formula  symmetry  theory  smallest same-spin direct gap from G0W0 on top of HSE06 [eV]  spin splitting of the conduction band edge (HSE06+G0W0) [eV]  G₀W₀(HSE06) fundamental gap [eV]  VBM spin splitting (G0W0, HSE06 starting point) [eV]
Ti₄O₅  I4/m  G₀W₀@HSE06  1.62  0.00  0.64  0.00